{"compound": "RuNi2AgAl4", "space_group": "P4/mmm", "method": "PBEsol", "remark": "without LO-TO splitting", "highest Γ-point phonon frequency [cm^-1]": 350}
{"compound": "ZrP2O6F2", "space_group": "P-3m1", "method": "HSE06+D3(BJ)", "theoretical band gap [eV]": 6.10}
{"compound": "InGeTe3", "space_group": "P-31m", "system": "temp. 300 K", "method": "r2SCAN+rVV10", "a-axis lattice thermal conductivity of a single 100 nm grain [W/(m K)]": 1.6, "b-axis lattice thermal conductivity of a single 100 nm grain [W/(m K)]": 1.6, "c-axis κ_ph within one 100 nm crystallite [W/(m K)]": 0.41}
{"compound": "Ti3AuAl2", "space_group": "Cmmm", "system": "(001) face, terminated by 3 Ti over AuAl2 and, on the other side, terminated by AuAl2 over 3 Ti", "method": "r²SCAN", "avg. surface energy γ_s [J/m^2]": 2.19, "mean surface stress (f_xx + f_yy)/2 (tension positive) [N/m]": 1.0}
{"compound": "CsLuW2O8", "space_group": "P2/c", "system": "hole-type charge carriers", "method": "r2SCAN with spin–orbit coupling", "remark": "The holes are so heavy that they may hop rather than move in bands, which the calculation assumes", "thermoelectric power at room temperature and a carrier density of 1e+18 cm⁻³ [μV K⁻¹]": 756, "thermoelectric power at room temperature and a carrier density of 1e+19 cm⁻³ [μV K⁻¹]": 557, "thermoelectric power at room temperature and a carrier density of 1e+20 cm⁻³ [μV K⁻¹]": 360, "thermoelectric power at room temperature and a carrier density of 1e+21 cm⁻³ [μV K⁻¹]": 172}
{"compound": "C2/m TiO (20-1) deposited on P4/nmm LaOCl (001)", "method": "r2SCAN+rVV10", "shortest nearest-neighbor distance across the interface [Å]": 2.71, "interface dipole barrier [eV]": -0.07}
{"compound": "ordered Sn0.5Ge0.5O2", "space_group": "I-4m2", "method": "rigid-ion Morse (force field)", "volume [Å^3/atom]": 11.7}
{"compound": "YZn3Al4", "space_group": "P4/mmm", "method": "PBEsol", "lowest optical phonon frequency at Γ (imaginary shown as negative) [cm^-1]": 78.75, "phonon contribution to the basal-plane electrical resistivity at room temperature [μΩ-cm]": 8.940, "ρ_ph(300 K) along c [μΩ-cm]": 30.65, "dimensionless electron–phonon coupling λ_el-ph": 0.239, "electronic mean free path at room temperature [nm]": 18.67}